{"formula": "Ga3AlGeSb2Te", "sg": "Cm, monoclinic", "xc": "HSE", "computed band gap [eV]": 0.90}
{"formula": "Cu-Au-Li compound Cu3AuLi6", "sg": "C2, monoclinic", "xc": "GGA-PBEsol", "computed band gap [eV]": 0.00}
{"formula": "Ga3P2Bi", "sg": "P3m1, trigonal", "xc": "HSE", "computed band gap [eV]": 0.00}
{"formula": "tetragonal NaTaO3", "sg": "P4/mbm", "lab value": "NaTaO3 (orthorhombic, Pnma): band gap = 4.1 eV (direct)", "xc": "HSE", "computed band gap [eV]": 3.79}
{"formula": "Hf-Cu compound Hf3Cu", "sg": "Pm-3n, cubic", "xc": "r²SCAN", "computed band gap [eV]": 0.00}
{"formula": "MgTe2O5", "sg": "Pbcn", "xc": "r2SCAN0", "computed band gap [eV]": 4.35}
{"formula": "ordered Ba0.5Sr0.5O", "sg": "P-6m2, hexagonal", "case": "uniaxial [11-20] strain of +2%", "xc": "HSE06@PBE", "computed band gap [eV]": 4.28}
{"formula": "TlTa3O9", "sg": "P21/m", "xc": "HSE", "computed band gap [eV]": 3.10}
{"formula": "V-Tl compound V5Tl", "sg": "Cmmm, orthorhombic", "xc": "HSE", "computed band gap [eV]": 0.00}
{"formula": "rubidium protactinium niobium oxide (RbPaNb2O8)", "sg": "P-3m1, trigonal", "xc": "HSE", "computed band gap [eV]": 5.25}
{"formula": "Cs5AsSe4F2", "sg": "Amm2, orthorhombic", "xc": "r2SCAN+rVV10", "computed band gap [eV]": 1.59}
{"formula": "gold indium telluride (AuInTe2)", "sg": "R-3m, rhombohedral", "xc": "r2SCAN+rVV10", "computed band gap [eV]": 0.00}
{"formula": "NbTe2", "sg": "P-6m2", "lab value": "NbTe2 (C2/m): band gap = 0 eV (a metal, no gap)", "xc": "HSEsol", "computed band gap [eV]": 0.00}
{"formula": "Na2UBr6", "sg": "P-3m1", "xc": "r2SCAN+U", "computed band gap [eV]": 1.71}
{"formula": "Sr6CuAg2", "sg": "C2/m", "xc": "r²SCAN", "computed band gap [eV]": 0.00}
{"formula": "scandium molybdenum oxide (Sc2MoO6)", "sg": "P321, trigonal", "xc": "r2SCANh", "computed band gap [eV]": 3.52}
{"formula": "ordered Sr0.25Ca0.75Cl2", "sg": "Pm-3m, cubic", "xc": "r²SCAN", "computed band gap [eV]": 5.42}
{"formula": "MgCuBa2Sb2F14", "sg": "P-1, triclinic", "xc": "r2SCAN+U", "computed band gap [eV]": 2.22}
{"formula": "stannite-type copper zinc germanium sulfide", "lab value": "band gap = 2.25 eV (stannite, 300 K, direct)", "xc": "HISS", "computed band gap [eV]": 2.37}
{"formula": "C30H30HgN4", "sg": "P-1, triclinic", "xc": "r2SCAN+rVV10", "computed band gap [eV]": 1.76}
{"formula": "barium silver hafnium selenide (Ba2Ag2HfSe5)", "sg": "C2/m, monoclinic", "xc": "DD-RSH-CAM with spin-orbit coupling", "computed band gap [eV]": 1.07}
{"formula": "lead titanium oxide (PbTi2O5)", "sg": "Pmmn, orthorhombic", "case": "at 4.5 GPa", "xc": "r²SCAN", "computed band gap [eV]": 2.18}
{"formula": "Fe4Pt6CoNi", "sg": "P4/mmm", "xc": "HSE", "computed band gap [eV]": 0.00}
{"formula": "cesium lithium iron sulfide (CsLiFeS2)", "sg": "Cmme, orthorhombic", "case": "moments aligned in the same direction", "xc": "HSE", "computed band gap [eV]": 2.08}